{"compound": "AgAsIn2S2", "space_group": "I-4m2", "system": "at a pressure of 2 GPa", "method": "hybrid DFT (HSE06)", "theoretical minimum direct band gap [eV]": 0.869}
{"compound": "cadmium zinc sulfide Cd3ZnS4", "space_group": "R3m", "system": "(11-20) facet, 4.0 Å thick", "method": "hybrid DFT (HSE06)", "theoretical minimum direct band gap [eV]": 3.224}
{"compound": "BeHg3SeTe3", "space_group": "Amm2", "system": "at a pressure of 2 GPa", "method": "B3PW91", "theoretical minimum direct band gap [eV]": 0.956, "median energy of optical excitations [eV]": 4.567}
{"compound": "C4H8I4Sn", "space_group": "P-42_1c", "system": "ε_biax = +0.5% in the (110) plane", "method": "PBEsol+D3(BJ)", "theoretical minimum direct band gap [eV]": 3.058}
{"compound": "Ra2LaSbO6", "space_group": "R-3", "system": "-1.5% uniaxial strain along [11-20]", "method": "DD-r2SCANH", "theoretical minimum direct band gap [eV]": 6.841}
{"compound": "calcium gold arsenide CaAuAs", "space_group": "P6_3mc", "system": "(11-20) facet, 8.8 Å thick", "method": "HISS", "theoretical minimum direct band gap [eV]": 1.339}
{"compound": "barium magnesium oxide BaMg2O3", "space_group": "Immm", "system": "ε_biax = -1.5% in the (010) plane", "method": "hybrid DFT (HSE06)", "theoretical minimum direct band gap [eV]": 5.012}
{"compound": "Cu4La4O4SSe3", "space_group": "P4mm", "method": "DD-RSH-CAM+SOC", "theoretical minimum direct band gap [eV]": 3.180}
{"compound": "sodium barium aluminum hydride NaBaAlH6", "space_group": "F-43m", "method": "DD-r2SCANH", "theoretical minimum direct band gap [eV]": 5.154}
{"compound": "PbS2Te3Zn4", "space_group": "Cm", "method": "DFT (r2SCAN)", "theoretical minimum direct band gap [eV]": 1.873}
{"compound": "BaSeO3 (barium selenite)", "space_group": "P2_1/m", "method": "rev-vdW-DF2", "theoretical minimum direct band gap [eV]": 3.924}
{"compound": "Li2BeSiTe4", "space_group": "P1", "system": "+3% biaxial strain in the (001) plane", "method": "sX-LDA", "theoretical minimum direct band gap [eV]": 0.941}
{"compound": "calcium indium antimonide Ca4InSb", "space_group": "P4/mmm", "system": "(101) facet, 17.2 Å thick", "method": "DFT (PBEsol)", "theoretical minimum direct band gap [eV]": 0.420}
{"compound": "mercury magnesium telluride HgMg3Te4", "space_group": "Amm2", "system": "under uniaxial strain of -2% in the [001] direction", "method": "AM05", "theoretical minimum direct band gap [eV]": 0.921}
{"compound": "SrSe (strontium selenide)", "space_group": "R3m", "system": "fixed SrS cell", "method": "PBE0", "theoretical minimum direct band gap [eV]": 4.348, "experiment": "unstrained SrSe (phase not stated): smallest direct gap 4.47 eV (2 K, at X)"}
{"compound": "C2GeSi", "space_group": "R3m", "system": "sheared by +2.4% between the [1-100] and [0001] axes", "method": "LAK", "theoretical minimum direct band gap [eV]": 2.557}